According to SevenNet-0+D3(BJ) (machine-learned potential), rhombohedral potassium niobate has a unit-cell volume (hexagonal axes, Z = 3) of 200.2 Å³. According to PBEsol, tetragonal Hf1 O6 Pb2 Ti1 [P4/mmm] has a unit cell volume of 130.5 Å³ and a number of formula units Z of 1.